{"compound": "CaPbSn₂O₆", "space_group": "P4/mmm, no. 123", "method": "MACE-MPA-0 (machine-learned potential)", "cell volume V (Z = 1) [Å³]": 136.6, "volume per atom [Å³]": 13.66}
{"compound": "Pb2Hg4SSe5", "space_group": "P3m1", "method": "HSE06", "cell volume V [Å³]": 382.2, "number of formula units Z": 1}
{"compound": "pyrochlore lead pyrotantalate", "method": "r2SCANh", "cell volume V [Å³]": 1224, "number of formula units Z": 8, "volume per atom [Å³]": 13.91}
{"compound": "Ta2MnPd9", "space_group": "P4/mmm", "method": "PBEsol", "cell volume V (Z = 1) [Å³]": 177.8, "volume per atom [Å³]": 14.81}
{"compound": "Zn₂P", "space_group": "Fm3̄m, no. 225", "method": "HSE06", "cell volume V [Å³]": 212.9, "number of atoms in the cell": 12}
{"compound": "Rb₂AcNpTe₄", "space_group": "P2/m, no. 10", "method": "r2SCAN+rVV10", "cell volume V [Å³]": 327.4, "number of formula units Z": 1}
{"compound": "Ni3In2Bi5", "space_group": "C2/m", "method": "r²SCAN", "cell volume V [Å³]": 1965, "number of formula units Z": 8}
{"compound": "lithium metaarsenate", "space_group": "Pnma, no. 62", "method": "r2SCANh", "cell volume V (40 atoms) [Å³]": 357.2}
{"compound": "La₂Cu₄Zn₃Hg", "space_group": "C222, no. 21", "method": "PET-OMat-S (machine-learned potential)", "cell volume V [Å³]": 385.5, "number of atoms in the cell": 20, "volume per atom [Å³]": 19.27}
{"compound": "La2CuAlSe5", "space_group": "Cmc21", "method": "r²SCAN", "cell volume V (36 atoms) [Å³]": 873.4}
{"compound": "Y₃RhO", "space_group": "I4/mcm, no. 140", "method": "r²SCAN", "cell volume V (20 atoms) [Å³]": 404.8}
{"compound": "Cs₄Au₂Cu₂TeSe₂S", "space_group": "P1, no. 1", "method": "vdW-DF-cx", "cell volume V [Å³]": 448.5, "number of formula units Z": 1, "volume per atom [Å³]": 37.37}
{"compound": "IrBeSi", "space_group": "Pnma, no. 62", "method": "r²SCAN", "cell volume V (Z = 4) [Å³]": 143.6}
{"compound": "Sc₂Co₂In", "space_group": "P4/mbm, no. 127", "method": "r²SCAN", "cell volume V [Å³]": 173.7, "number of atoms in the cell": 10}
{"compound": "ordered Hf₀.₅Zr₀.₅O₂", "space_group": "I4₁/a, no. 88", "method": "RPBE", "cell volume V (24 atoms) [Å³]": 282.1, "volume per atom [Å³]": 11.75}
{"compound": "Ni₂BeB₂", "space_group": "Cmmm, no. 65", "method": "PBE", "cell volume V [Å³]": 81.80, "number of formula units Z": 2, "volume per atom [Å³]": 8.180}